Simulation summary

formula	space group	system	method	remark	result
orthorhombic V6Cr5Mn	No. 71	-	DFT (r2SCAN)	-	states at the Fermi level 0.83 per eV per atom
BaRuGe3	I4mm	-	DFT (r2SCAN)	-	bulk modulus 80 GPa
monoclinic CaAl2O4	No. 14	aluminum-on-calcium antisite, on the 4e position, fractional coordinates 0.0, 0.21, 0.13	r2SCAN with HSE06 band edges	-	zero phonon line (hole capture at charge 0) 5.39 eV; relaxation energy (hole capture at charge 0) 1.73 eV; mean phonon energy (hole capture at charge 0) 62 meV; lower bound on the Huang Rhys factor (hole capture at charge 0) 27.8; classical barrier to nonradiative capture (hole capture at charge 0) 1.94 eV; emission peak if radiative (hole capture at charge 0) 3.66 eV
cubic La6Sb4O12Se3	No. 227	T = 300 K	DFT (r2SCAN)	-	frequency below which heat is carried (50%) 34 cm-1; frequency below which heat is carried (90%) 119 cm-1
trigonal LaMg2VN4	No. 152	-	DD-RSH-CAM with spin-orbit coupling	-	calculated band gap 4.1 eV
rhombohedral KScTeSe	No. 160	-	r2SCAN+rVV10	-	calculated least direct gap 1.72 eV; calculated band gap with spin-orbit coupling 0.89 eV
tetragonal HfNb2C3	No. 139	spin-orbit: if heavy	the bands' velocities (r2SCAN, with PBEsol's spin-orbit correction)	-	plasma energy in r2SCAN, with any correction for spin-orbit coupling 6.28 eV
amorphous Si0.92Y0.08O1.68N0.187	-	-	DFT (r2SCAN)	a learned potential made the glass	formation energy -2.738 eV/atom